DFT results

PET-MAD-S 1.6 (machine-learned potential) run on C3MoTaTi2 (No. 2) finished: cell volume (Z = 2) = 165.2 Å³
r2SCAN+D3(BJ) run on B3InN4 (No. 12) finished: conventional cell volume = 333.0 Å³, number of formula units Z = 4
SG4 run on Hg2SeTe2Zn (No. 44) finished: unit cell volume (Z = 2) = 362.7 Å³
HISS run on Al4GaInPd4 (No. 12) finished: conventional cell volume = 332.4 Å³, number of formula units Z = 2
r2SCAN+rVV10 run on CdCeRbTe3 (No. 63) finished: conventional cell volume (Z = 4) = 885.6 Å³, volume per atom = 36.90 Å³
r2SCAN+rVV10 run on AlNaTe2 (No. 33) finished: volume of the conventional unit cell (Z = 4) = 505.0 Å³
r2SCAN+rVV10 run on Cl6F4O8 (No. 2) finished: unit cell volume (18 atoms) = 307.6 Å³, volume per atom = 17.09 Å³
PET-OMAD-S (machine-learned potential) run on MoSi2-type CuHf2 (No. 139) finished: volume of the conventional unit cell (6 atoms) = 109.0 Å³
r2SCAN+rVV10 run on HfScSe5Y (No. 12) finished: unit cell volume (32 atoms) = 846.1 Å³
r2SCAN run on ZnSi6P2 (I41/amd) finished: cell volume V (Z = 4) = 707.8 Å³, volume per atom = 19.66 Å³
r2SCAN run on Cr5CsSe8 (No. 12) finished: unit cell volume (28 atoms) = 628.0 Å³
PBEsol run on wurtzite ZnS (P63mc) finished: unit-cell volume (Z = 2) = 76.90 Å³